hexaindium heptasulfide (P21/m)
functional: r2SCAN+SOC
remark: The undoped crystal's own electrons and holes change the coefficient by 10 μV/K or more up to 10¹⁸ per cm³ at 600 K and up to 10¹⁹ at 900 K, and the second set's often at heavier doping and lower temperature too. Those values, of which some even have their sign reversed, hang on the gap, and on giving electrons and holes the same relaxation time. r2SCAN usually makes a gap too narrow. HSE06 gives these bands a gap of 0.81 eV
undoped Seebeck coefficient (best conducting, 300 K): -273 μV/K
undoped Seebeck coefficient (best conducting, 600 K): -161 μV/K
undoped Seebeck coefficient (best conducting, 900 K): -132 μV/K
undoped Seebeck coefficient (second, 300 K): 230 μV/K
undoped Seebeck coefficient (second, 600 K): 151 μV/K
undoped Seebeck coefficient (second, 900 K): 92 μV/K

In2GeTe (I-42d)
functional: HSE06+SOC
undoped Seebeck coefficient (a, 300 K): -501 μV/K
undoped Seebeck coefficient (a, 600 K): -255 μV/K
undoped Seebeck coefficient (a, 900 K): -170 μV/K
undoped Seebeck coefficient (c, 300 K): -516 μV/K
undoped Seebeck coefficient (c, 600 K): -253 μV/K
undoped Seebeck coefficient (c, 900 K): -168 μV/K